Simulation summary

Within r2SCAN, Sc6CuTeSe in P-62m is found to have a length of lattice vector a of 7.637 Å, a unit-cell edge length c of 7.452 Å, a mass per unit volume of 4.763 g/cm^3 and a mean NN distance of 2.808 Å.
Within r2SCAN, SrPtGe3 in I4mm (ε_biax = -3% in the (001) plane) is found to have a length of lattice vector a of 4.379 Å, a unit-cell edge length c of 10.41 Å, a mass per unit volume of 8.326 g/cm^3, a mean NN distance of 2.636 Å, a minimum first-shell distance around Ge of 2.473 Å and a longest center-to-vertex distance in the Ge coordination polyhedron of 2.678 Å. Experimentally, unstrained SrPtGe3 (BaNiSn3 type, I4mm) has a = 4.486, c = 10.136 Å (powder, X-ray Rietveld refinement).
Within r2SCAN, simple cubic barium bismuthate is found to have a length of lattice vector a of 4.375 Å, a mass per unit volume of 7.821 g/cm^3, a mean NN distance of 2.368 Å, a minimum first-shell distance around O of 2.187 Å and a longest center-to-vertex distance in the O coordination polyhedron of 2.187 Å. Experimentally, BaBiO3 (orthorhombic) has a density of 7.88 g/cm³.
Within r2SCAN, AcInTe2 in P2_1/m is found to have a length of lattice vector a of 6.603 Å, a b-axis lattice constant of 4.835 Å, a unit-cell edge length c of 9.158 Å, a mass per unit volume of 7.223 g/cm^3, a mean NN distance of 3.125 Å and a conventional unit cell angle β of 110.1 degrees.
Within r2SCAN, Ti6Al2P in P-62m is found to have a length of lattice vector a of 7.130 Å and a unit-cell edge length c of 3.310 Å.
Within r2SCAN, magnesium nitride in R-3c (pressurized to 8 GPa) is found to have a length of lattice vector a of 5.289 Å, a unit-cell edge length c of 13.91 Å, a mass per unit volume of 2.984 g/cm^3, a mean NN distance of 2.046 Å, a minimum first-shell distance around N of 2.046 Å and a longest center-to-vertex distance in the N coordination polyhedron of 2.157 Å. Experiment gives Mg3N2 (Ia-3) at ambient pressure a density of 2.712 g/cm³ (298 K).
Nb2FePd in P4/mmm was studied in r2SCAN, where its length of lattice vector a equals 2.825 Å and its unit-cell edge length c equals 7.535 Å.
Pb7SnS8 in Fm-3m was studied in r2SCAN, where its length of lattice vector a equals 11.91 Å, its mass per unit volume equals 7.175 g/cm^3 and its mean NN distance equals 2.966 Å.
C16 Al2Cu was studied in r2SCAN, where its length of lattice vector a equals 6.010 Å, its unit-cell edge length c equals 4.776 Å, its mass per unit volume equals 4.524 g/cm^3 and its mean NN distance equals 2.501 Å. Measurements on it find a = 6.07, c = 4.87 Å (θ) and a density of 4.42 g/cm³ (khatyrkite, calculated from X-ray cell, natural crystal with minor Zn).
As substituting for O (AsO) (4-fold site) in A-type yttrium oxide in P-3m1 (x_As = 5.56%) was studied in r2SCAN, where its length of lattice vector a equals 3.738 Å, its unit-cell edge length c equals 5.980 Å, its doped-site bond distance d_avg, averaged over the 4 nearest neighbours equals 2.719 Å and its lattice volume change on a per-atom basis equals 6.955 %.
Within r2SCAN, Ni substituting for Au in CaMg2Au2 in P2/m (1 in 12) is found to have a length of lattice vector a of 4.212 Å, a b-axis lattice constant of 6.213 Å, a unit-cell edge length c of 4.213 Å, a doped-site bond distance d_avg, averaged over the 5 nearest neighbours of 2.618 Å and a lattice volume change on a per-atom basis of -1.052 %.
Within PBEsol, FePd2Ni5 in I4/mmm (pressurized to 6 GPa) is found to have a length of lattice vector a of 3.613 Å, a unit-cell edge length c of 13.87 Å, a mass per unit volume of 10.31 g/cm^3, a mean NN distance of 2.451 Å, a minimum first-shell distance around Fe of 2.416 Å and a longest center-to-vertex distance in the Fe coordination polyhedron of 2.555 Å.